According to r2SCAN+U, strontium chromium fluoride (SrCr2F6) [C2/m] has an electron density-of-states effective mass of 15 mₑ, an effective density of states at the conduction band edge at 300 K of 1.4e+21 cm⁻³, an energy difference from the first conduction band to the next with the same spin of 0.00 eV, a hole DOS mass m_dh of 36 mₑ, an effective DOS N_v (T = 300 K) of 5.5e+21 cm⁻³ and an energy offset ΔE to the next same-spin valence band of 0.00 eV.

At the DD-RSH-CAM level, the point defect V_{Cu} in Cu2In2TeS3 [C2] shows a (0/-) defect level above the top of the valence band of 0.04 eV and a (0/-) defect level below the bottom of the conduction band of 1.29 eV.

According to r2SCAN, strontium silver telluride (SrAg2Te2) [P-3m1] has a r²SCAN bandgap excluding SOC of 1.43 eV.

At the r2SCAN level, HfZrTiNi3PdAs4 [Pm] shows a per-atom electron population of the occupied As(4p) states of 3.8 and a band center ε_4p − E_F of occupied As states of -4.38 eV.

At the r2SCAN level, the (101) surface plane of manganese iridium silicide (MnIrSi) [Pnma] (top layer MnSi, then Mn) shows a surface energy of 1.90 J m-2.

According to HISS, calcium vanadium oxide (Ca2VO3) [Immm] (-0.8% strain applied along the [010] axis) has an average volume per atom of 12.2 Å3/atom.

At the r2SCAN level, Pb2MgReO6 [Fm-3m] shows a Drude plasma energy ħΩ_p of 2.33 eV, a square root of the mean-square Fermi velocity of 2.79 ×10⁵ m/s, an interconnect figure of merit ρλ of 27.1 ×10⁻¹⁶ Ω m² and a transport spin polarisation of 100 %.

According to r2SCAN+rVV10 with HSE06 band edges, C on P's site in CdSbP [C2] has a (0/-) defect level above the top of the valence band of 0.01 eV and a (0/-) defect level below the bottom of the conduction band of 0.71 eV.

According to r2SCAN, Cs2KNa2ReO6 [C2/m] has a mean Bader effective charge Q_B of Cs of 0.84 e, a mean Bader effective charge Q_B of K of 0.85 e, a mean Bader effective charge Q_B of Na of 0.87 e, a mean Bader effective charge Q_B of Re of 3.08 e and a mean Bader effective charge Q_B of O of -1.22 e.

At the r2SCAN+rVV10 level, sodium lithium aluminum telluride (NaLiAl2Te4) [I-4] (300 K) shows a 3rd-order/2nd-order force ratio in percent for thermal displacements with classical statistics of 22, a four-phonon scattering as a percentage of all scattering of heat-carrying phonons of 24 and a percentage of lattice thermal conductivity from wave-like tunnelling of 6.

At the r2SCAN level, manganese nickel phosphide (MnNiP) [P-62m] shows an EFG tensor eigenvalue V_zz for Mn of -3.57 ×10²¹ V/m², an electric field gradient asymmetry η at the manganese nucleus of 0.02, an absolute value of eQV_zz/h at the manganese nucleus of 28.5 MHz, a maximum manganese nuclear quadrupole resonance (NQR) frequency of 8.55 MHz, an EFG tensor eigenvalue V_zz for Ni of -1.31 ×10²¹ V/m² and an electric field gradient asymmetry η at the nickel nucleus of 0.05.

At the r2SCAN with HSE06 band edges level, the point defect Eu_{Nd} in Nd(IO3)3 [P2_1/c] (remark: 4f levels left out) shows a (0/-) defect level above the top of the valence band of 3.21 eV and a (0/-) defect level below the bottom of the conduction band of 1.70 eV.

Measurements on KGaSnSe4 (γ, cubic, Pa-3) find a band gap of 2.1 eV. At the r2SCANh level, potassium gallium tin selenide (KGaSnSe4) [I222] (geometry from r2SCAN plus rVV10 nonlocal correlation) shows a computed electronic band gap of 2.61 eV.

According to r2SCAN, intermetallic Mg3Zr2Ti2 [Cmmm] has a Drude plasma energy ħΩ_p of 3.15 eV, a square root of the mean-square Fermi velocity of 4.00 ×10⁵ m/s, an interconnect figure of merit ρλ of 24.1 ×10⁻¹⁶ Ω m², a minimum plasma frequency of 2.14 eV, a largest principal plasma frequency of 3.62 eV and a ρλ along the most favorable axis of 18.3 ×10⁻¹⁶ Ω m².

According to r2SCAN+rVV10, the calcium(111)/tantalum hemicarbide (01−11) interface has an ideal work of separation of 1.94 J m-2, an adhesion work (no more than twice the surface energy of the metal) of 1.12 J m-2, a contact angle of 0 ° and an interfacial distance of 2.59 Å.

At the r2SCAN level, 9R-BaRuO3 (10-11) [R-3m] (top layer BaO, then Ba, from the bulk band edges) shows a surface electron affinity χ of 2.09 eV.

According to r2SCAN+U+rVV10, copper magnesium oxide (CuMg3O4) [I4_1/acd] has a bulk elastic modulus of 171 GPa.

At the PBEsol+U level, iron nitride (FeN) [F-43m] (remark: signs depend on the cell's orientation) shows a piezoelectric strain tensor component d14 of -6.7 pC/N.

At the r2SCAN level, barium titanium niobium oxide (Ba3TiNb4O15) [P4bm] shows an electron band mass of 1.30 mₑ.

At the r2SCAN level, amorphous Ni-Si-Cu (28 at.% Si and 9 at.% Cu, balance Ni) (remark: a learned potential made the glass; some cells are partly ordered) shows a density of 7.64 g/cc.

According to r2SCAN, calcium rhodium germanide (CaRh4Ge2) [P4_2/mnm] (remark: metallic, and in good metals electrons carry most of the heat) has a B/G ratio of 2.72, a longitudinal speed of sound of 5.32 km s⁻¹, a transverse sound velocity of 2.65 km s⁻¹, a Debye-averaged speed of sound of 2.97 km s⁻¹, a Debye temperature of 349 K and a minimum lattice thermal conductivity of 0.92 W/m·K.

According to r2SCAN+rVV10, amorphous Si89Ba11 oxide (remark: a learned potential made the glass) has a minimum thermal conductivity κ_min at 300 K from the Cahill model of 0.88 W/m·K, a high-temperature k_min from the Cahill model of 0.97 W/m·K, a longitudinal sound velocity of 4.78 km s⁻¹ and a transverse sound velocity of 2.90 km s⁻¹.

According to r2SCAN+rVV10 with HSE06 band edges, the point defect Mg_{Y} in yttrium telluride (Y2Te3) [R-3m] (under the most favorable growth conditions for the defect) has an E_form (E_F at midgap) of 0.70 eV.

According to r2SCAN with HSE06 band edges, the point defect V_{S} in Na2S2O3 [P2_1/c] (4e (0.29, 0.1, 0.48)) has a (+/0) defect level above the top of the valence band of 0.92 eV, a (+/0) defect level below the bottom of the conduction band of 4.77 eV, a (0/-) defect level above the top of the valence band of 4.32 eV, a (0/-) defect level below the bottom of the conduction band of 1.37 eV, a (-/2-) defect level above the top of the valence band of 4.39 eV and a (-/2-) defect level below the bottom of the conduction band of 1.29 eV.

According to r2SCAN+rVV10, calcium tin iodide (CaSnI4) [C2/m] has a computed electronic band gap of 2.42 eV.

According to r2SCAN+U shifted to the HSE06 gap, silver vanadium fluoride (AgVF5) [C2/c] has a principal refractive index at 589 nm (axis inclined 8° to c) of 1.62, a refractive index at 589 nm nearly normal to the bc plane of 1.76 and a b-axis refractive index at 589 nm of 2.12.

According to r2SCAN, intermetallic Zr2Fe2Ni5 [C2/m] has a density of 8.28 g/cc, an E_hull (compound itself excluded from the hull) of 36 meV atom⁻¹, an energy of cohesion of 5.20 eV per atom and a density of states at the Fermi energy of 0.56 per eV per atom.

At the BEEF-vdW level, intermetallic Sr5CaZn4 (101) [P4/mmm] (11.3 Å thick) shows a DOS within ~0.2 eV of E_F of 0.920 states/eV per atom.

According to r2SCAN, intermetallic ScZr3Co4 [Pmmm] has an average volume per atom of 16.3 Å3/atom.

At the r2SCAN level, intermetallic Sr2MgPt4Sn3 (001) [P-4m2] (top layer a half-occupied layer of Sr, then Sn and, on the other side, top layer a half-occupied layer of Sr, then Pt) shows a γ_avg of 0.98 J m-2 and a mean tensile surface stress averaged over in-plane directions of 0.3 N/m.

As measured, Sc2S3 (Fddd) at ambient pressure has a band gap of 2.8 eV. According to HSE06, scandium sulfide (Sc2S3) [R-3] (at 1 GPa) has a computed smallest valence-to-conduction band gap at the same k-point of 2.805 eV.

At the r2SCAN+rVV10 level, lead neptunium bromide (PbNpBr6) [C2/m] shows an electron effective mass along [10−1] of 0.68 mₑ and an electron effective mass along [101] of 5.0 mₑ.